Simulation summary

Cs2InSn2Br7 [I4/mmm, No. 139] by r2SCAN+rVV10 => E_above_hull 108 meV per atom, cohesive energy 2.97 eV/atom, crystallographic density D_x 4.11 g/cm³, DFT+SOC formation energy -1.174 eV/atom
LaPaSe4 [P4/mmm, No. 123] by r2SCAN+rVV10 => La 5d orbital occupancy per atom 1.8, La 4f orbital occupancy per atom 0.2, occupied La 4f band centre relative to the VBM -1.70 eV, Pa 6d orbital occupancy per atom 2.6, Pa 5f orbital occupancy per atom 1.7, occupied Pa 5f band centre relative to the VBM -1.95 eV
SrSnSeS [Pmm2, No. 25] by r2SCAN + SOC (remark: The undoped crystal's own electrons and holes change the coefficient by 10 μV/K or more up to 10¹⁸ per cm³ at 600 K and up to 10¹⁹ at 900 K, and the second set's often at heavier doping and lower temperature too. Those values hang on the gap, and on giving electrons and holes the same relaxation time. r2SCAN usually makes a gap too narrow. HSE06 gives these bands a gap of 0.47 eV) => σ/τ at zero doping and T = 300 K 0.0019 ×10¹⁸ per Ω m s, σ/τ at zero doping and T = 600 K 0.12 ×10¹⁸ per Ω m s, σ/τ at zero doping and T = 900 K 0.65 ×10¹⁸ per Ω m s
BaB2TeO6 [R-3, No. 148] by r²SCAN => Te 5p orbital occupancy per atom 1.7, occupied Te 5p band centre relative to the VBM -6.55 eV, O 2p orbital occupancy per atom 5.0, occupied O 2p band centre relative to the VBM -3.89 eV
BaSr4Co2N4 [P4/ncc, No. 130] by r²SCAN => E_above_hull 0.0 meV per atom, cohesive energy 4.11 eV/atom, crystallographic density D_x 4.58 g/cm³
CaCuZn [Imma] by PET-OMAD-S (machine-learned potential) (remark: without LO-TO splitting) => highest Γ-point phonon frequency 214 cm-1
amorphous 38.7Ga2O3–22.6In2O3–38.7SnO2 (mol%) by r2SCAN+rVV10 (remark: a learned potential made the glass) => mass density ρ_m 6.21 g/cm³
NaCl (100) [Fm-3m] on top of NdS2 (100) [P2_1/c] by r2SCAN+rVV10 with HSE06 band edges (remark: 4f levels left out) => ΔE_v (NaCl relative to NdS2) -3.20 eV, ΔE_c (NaCl relative to NdS2) 2.47 eV
WNi3 [P4/mmm] by BEEF-vdW => formation energy per atom 0.05 eV/atom
CsBiMgSe3 [P2_1/m, No. 11] by r2SCAN+rVV10 => nearest-neighbour Mg–Se distance 2.55 Å, nearest-neighbour Bi–Se distance 2.76 Å, nearest-neighbour Cs–Se distance 3.61 Å
Zr2Br3Cl3 [P-62m, No. 189] by r2SCAN+rVV10 => vibrational free energy F_vib at T = 50 K 27 meV per atom, vibrational free energy F_vib at T = 100 K 21 meV per atom, vibrational free energy F_vib at T = 200 K -3 meV per atom, vibrational free energy F_vib at T = 298 K -38 meV per atom, vibrational free energy F_vib at T = 600 K -188 meV per atom, vibrational free energy F_vib at T = 1000 K -446 meV per atom
3R-ZrCl2 [R3m, No. 160] by HSE => calculated E_g 1.39 eV
LaMg3Rh [P2_1/m, No. 11], (010) surface plane, half a layer of Mg termination above LaMgRh by r²SCAN => γ_surf 0.87 J/m^2
MnCo2ZnC [P4/mmm, No. 123] by r²SCAN => C 2p orbital occupancy per atom 3.6, carbon 2p band centre (filled states only, Fermi level at zero) -5.50 eV
NiGe (001) [Pnma] on a SiO2 (110) [I-42d] substrate by r2SCAN+rVV10 with HSE06 band edges (remark: this method failed a lab check: a barrier's change between two metals on one substrate) => Schottky barrier height for electrons 3.43 eV, Schottky barrier height for holes 4.40 eV
Sr2ZnMoO6 [I4/m] by r2SCAN shifted to the HSE06 gap => ordinary-ray index of refraction at a wavelength of 589 nm 2.31, index of refraction along c at a wavelength of 589 nm 2.30